First-principles data

compound; symmetry; theory; result
monoclinic SnReSe4; P2/m, no. 10; rev-vdW-DF2; cell volume V (Z = 1) 139.2 Å³
rhombohedral Rb2LiRh3F12; R-3m, no. 166; DFT-r2SCAN; cell volume (hexagonal axes, Z = 3) 808.4 Å³
tetragonal Sr2ZnO2Cl2; I4/mmm, no. 139; SevenNet-l3i5 (machine-learned potential); "conventional cell volume 260.6 Å³; number of atoms in the cell 14"
tetragonal BaAuSi2Ge; I4mm, no. 107; DFT-PBEsol; "cell volume 207.8 Å³; number of formula units Z 2"
ZnO; Cmc21; rigid-ion Morse (force field); unit cell volume (8 atoms) 93.04 Å³
tetragonal Tl4V3F10; I4/mmm, no. 139; r2SCAN+U; unit cell volume (Z = 2) 535.2 Å³
tetragonal sodium tetrafluoroscandate; P4/nbm, no. 125; DFT-PBEsol; "unit cell volume 144.6 Å³; number of formula units Z 2; volume per atom 12.05 Å³"
monoclinic Rb2GeSbS4I; P2_1, no. 4; r2SCAN+rVV10; "cell volume V (Z = 2) 568.6 Å³; volume per atom 31.59 Å³"
ThSnGe; Cmcm; r2SCAN+rVV10; cell volume V (12 atoms) 306.0 Å³
monoclinic Sn3BrF5; P2_1/c, no. 14; DFT-r2SCAN; unit cell volume (Z = 4) 703.8 Å³
Sr2AgAuO4; C2/m; DFT-HSE06; "volume of the unit cell 250.6 Å³; number of formula units Z 2; volume per atom 15.66 Å³"
monoclinic Cu5Bi; C2/m, no. 12; PET-MAD-S 1.6 (machine-learned potential); "volume of the conventional unit cell 172.8 Å³; number of atoms in the cell 12"
trigonal MgYNi2Ga2; P-3m1, no. 164; DFT-r2SCAN; volume of the conventional unit cell (Z = 1) 99.30 Å³
tetragonal BaCo4Ge6; I-42m, no. 121; DFT-r2SCAN; volume of the conventional unit cell (Z = 2) 353.5 Å³
tetragonal WMoO6; P4mm, no. 99; DFT-r2SCAN; unit-cell volume (8 atoms) 112.2 Å³
B1 yttrium(III) nitride; -; r2SCAN+rVV10; unit cell volume (Z = 4) 116.6 Å³